Simulation summary

1. In0.5625Ga0.4375As/In0.3125Ga0.6875As heterojunction on a (001) InP substrate: HSE06 + spin-orbit coupling electron barrier from the first layer into the second 0.047 eV, hole barrier from the first layer into the second -0.059 eV, computed first layer's gap 0.601 eV, computed second layer's gap 0.589 eV